Simulation summary

r2SCAN+U+rVV10 run on KMnIn2Cl5 in Cmc21 finished: magnetization M = 0.00 μB/atom
r²SCAN run on Ti4CrGa3 in I4/mmm finished: magnetization M = 0.00 μB/atom
r²SCAN run on TbFe2B2 in I4/mmm (remark: 4f moments left out; the magnetic order is undecided) finished: magnetization M = 0.58 μB/atom
r²SCAN run on Sc5Mg in Cm finished: magnetization M = 0.00 μB/atom
LDA run on MnCo2Al in Fm-3m finished: magnetization M = 1.01 μB/atom [experimental value: saturation moment per atom 1 μB]
r2SCAN+rVV10 run on Rb3NaU3Se8 in C2/m finished: magnetization M = 0.40 μB/atom
r2SCAN+U run on MnMoF6 in R-3 finished: magnetization M = 0.38 μB/atom
r2SCAN+U run on Sr6Mn5O15 in R32 finished: magnetization M = 0.00 μB/atom
r²SCAN run on Ca2CoAgN in P4/mmm finished: magnetization M = 0.00 μB/atom
r2SCAN+rVV10 run on Ta2As in Pnnm finished: magnetization M = 0.00 μB/atom
PBEsol run on HfTi2Ag3 in P4/mmm, constrained to the HfTi2Zn3 lattice finished: magnetization M = 0.29 μB/atom
HSE06+D3 run on As2O3 in Pna21 finished: magnetization M = 0.00 μB/atom
r²SCAN run on RuRhCo6 in Pmm2, +2% biaxial strain in the (001) plane, other dimensions held finished: magnetization M = 1.47 μB/atom
r²SCAN run on Ti3SbN in Imma finished: magnetization M = 0.00 μB/atom
r²SCAN run on Ce6Mg23P in Fm-3m finished: magnetization M = 0.27 μB/atom
PBEsol+SOC run on CoPtF6 in R-3 finished: magnetization M = 0.37 μB/atom
r²SCAN run on Sc5InSi2 in I4/mcm finished: magnetization M = 0.10 μB/atom
PBEsol run on Ba2UCrO6 in P4/mmm, ordering with P4/mmm symmetry, 67% of pairs unlike finished: magnetization M = 0.40 μB/atom
r²SCAN run on Pb2OsO5 in Immm finished: magnetization M = 0.00 μB/atom
r²SCAN run on Co3Au3Sn2 in Pm, uniaxially strained by +2% along [010] finished: magnetization M = 0.00 μB/atom
r²SCAN run on Cs4Mg3Cl2F8 in Cmce finished: magnetization M = 0.00 μB/atom
vdW-DF2 run on CrCo5 in Cm (remark: doubtful) finished: magnetization M = 0.66 μB/atom
B3LYP run on C15 LuRh2 in Fd-3m finished: magnetization M = 0.00 μB/atom
r²SCAN run on Hf2FeB2 in Cmmm finished: magnetization M = 0.00 μB/atom